Computed values

2H-MoSe2 [P63/mmc], at 300 K
functional: r²SCAN+rVV10
third-order force as a percentage of the second-order force for classical thermal displacements: 12
four-phonon share of heat-carrying phonon scattering in per cent: 2
coherences' conductivity κ_C as a percentage of total lattice thermal conductivity: 0.00

monoclinic Sr-Ag-Zn compound Sr₂AgZn₃ [Cm, No. 8]
functional: DFT (r2SCAN)
reflectivity at 450 nm: 63 %
reflectivity at 550 nm: 62 %
reflectivity at 633 nm: 63 %
reflectivity at 650 nm: 63 %

cubic diamond (C), interstitial Pd atom
functional: DD-RSH-CAM
ZPL energy for hole capture by the -1 charge state: 4.15 eV
Franck-Condon shift d_FC for capture of a hole by a center of charge -1: 0.06 eV
PL FWHM (300 K, hole capture, initial charge -1): 0.13 eV

orthorhombic CsB₃O₅ [P2₁2₁2₁, No. 19], (011)-oriented surface, terminated by O over CsB, from the bulk band edges
functional: hybrid DFT (HSE06)
surface ionization potential (IP): 7.48 eV

trigonal PbBaTeO₆ [P312, No. 149]
functional: hybrid DFT (HSE06)
computed band-gap energy: 3.37 eV

monoclinic HfO₂ [P2₁/c, No. 14], Ca-Al pair (Ca_Hf–Al_Hf)
functional: hybrid DFT (HSE06)
binding energy (E_F = E_v + E_g/2, positive = bound): -0.02 eV
binding energy (n-type limit, E_F = E_c, positive = bound): -0.02 eV

rhombohedral cesium erbium sulfide (CsErS₂) [R-3m, No. 166]
functional: hybrid DFT (HSE06)
remark: 4f levels left out
computed smallest direct band-gap energy E_g,dir: 3.69 eV
computed energy gap including spin-orbit interaction: 2.94 eV

hexagonal close-packed Ni, (10-10)-oriented surface, terminated by Ni over Ni
functional: DFT (r2SCAN)
site-projected magnetic moment of the outermost Ni atoms: 0.93 μ_B

orthorhombic Hf₂AgTeO₈ [Cmmm, No. 65]
functional: hybrid DFT (HSE06)
max abs(m) in Ag atomic spheres: 0.54 μ_B
max abs(m) in O atomic spheres: 0.10 μ_B

monoclinic Y₂OS₂ [P2₁/c, No. 14]
functional: DFT (r2SCAN)
total (electronic + ionic) dielectric constant: 16.6

orthorhombic Sr₄NF₅ [Immm, No. 71]
functional: DFT (r2SCAN)
bulk modulus B_0: 61 GPa

BaBr₂(001) [Pnma]/MoSe₂(0001) [P6₃/mmc]
functional: r²SCAN+rVV10 with HSE06 band edges
VBM of the film relative to the substrate: -1.09 eV
CBM of the film relative to the substrate: 2.70 eV

triclinic barium dysprosium iron oxide (BaDyFe₄O₇) [P1, No. 1]
functional: r²SCAN+U
vibrational free energy at 50 K: 53 meV atom⁻¹
vibrational free energy at 100 K: 51 meV atom⁻¹
vibrational free energy at 200 K: 37 meV atom⁻¹
vibrational free energy at 298 K: 15 meV atom⁻¹
vibrational free energy at 600 K: -90 meV atom⁻¹
vibrational free energy at 1000 K: -287 meV atom⁻¹

rhombohedral MoSiP₃O₁₁ [R-3c, No. 167], at 300 kelvin
functional: r²SCAN+U
κ_lat: 4.2 W m-1 K-1
lattice contribution to thermal conductivity in the isotopically pure limit: 4.2 W m-1 K-1
κ_L at 100 nm grain size: 2.8 W m-1 K-1
lattice heat diffusivity: 2.1 mm²/s
volumetric heat capacity at constant volume: 1.95 MJ/(m³ K)
anharmonic linewidth/frequency (heat-capacity-weighted, %): 1.5

Rb₃AuO(110) [Pm-3m] covered by ZnGeP₂(110) [I-42d]
functional: r²SCAN+rVV10
ideal work of separation: 0.49 J/m2
shortest interatomic distance across the interface: 3.40 Å

Al₀.₆Y₀.₄O₁.₅/GaN
functional: DFT (r2SCAN)
remark: a learned potential made the glass
insulator density: 3.874 g/cc
high-frequency dielectric constant of the insulator: 3.138